First-principles data

compound	symmetry	theory	remark	Pugh ratio (K/G)	vl [km s⁻¹]	transverse elastic wave velocity vt [km s⁻¹]	average elastic wave velocity vm [km s⁻¹]	θD [K]	minimum lattice thermal conductivity κ_min [W m⁻¹ K⁻¹]
Ca4SiAs	P4/mmm	DFT (r2SCAN)	metallic, and in good metals electrons carry most of the heat	1.56	5.59	3.29	3.64	352	0.71